| Crystal | Method | Result |
|---|---|---|
| Pn-3m SiC2N4(100) on P-4m2 InGaSb2(100) [zincblende (110)] | r2SCAN+rVV10 | shortest interatomic distance across the interface 1.89 Å |
| trigonal HfTe2(0001)/hexagonal WSe2(0001) stack | r2SCAN+rVV10 | shortest interatomic distance across the interface 3.71 Å; interface dipole potential step ΔV 0.05 eV |